Computed values

Ca2CrRuO6 [C2/m]
functional: r2SCAN meta-GGA
Curie transition temperature: 430 K
MFA critical temperature Tc: 595 K
Curie-Weiss temperature θCW: -625 K
width of the magnon spectrum: 123 meV

Ag(AsF6)2 [P-1]
functional: r2SCAN+rVV10
Curie transition temperature: 1.2 K
MFA critical temperature Tc: 2.7 K
Curie-Weiss temperature θCW: 2.7 K
width of the magnon spectrum: 2.7 meV

GaV2O6 [Cm]
functional: r2SCAN+U
Curie transition temperature: 15 K
MFA critical temperature Tc: 38 K
Curie-Weiss temperature θCW: 38 K
width of the magnon spectrum: 33 meV

NbVO4 [C222_1]
functional: r2SCAN+U
Curie transition temperature: 127 K
MFA critical temperature Tc: 208 K
Curie-Weiss temperature θCW: 208 K
width of the magnon spectrum: 102 meV
spin-wave stiffness: 107 meV Å²
A_exch: 1.2 pJ/m

Rb2Co2O3 [Pnma]
functional: r2SCAN meta-GGA
Curie transition temperature: 233 K
MFA critical temperature Tc: 636 K
Curie-Weiss temperature θCW: -616 K
width of the magnon spectrum: 124 meV

V2Se3 [P-1]
functional: r2SCAN meta-GGA
Curie transition temperature: 332 K
MFA critical temperature Tc: 729 K
Curie-Weiss temperature θCW: 686 K
width of the magnon spectrum: 349 meV
spin-wave stiffness: 237 meV Å²
A_exch: 3.8 pJ/m

Y2CoSi [Amm2]
functional: r2SCAN meta-GGA
Curie transition temperature: 344 K
MFA critical temperature Tc: 523 K
Curie-Weiss temperature θCW: 523 K
width of the magnon spectrum: 570 meV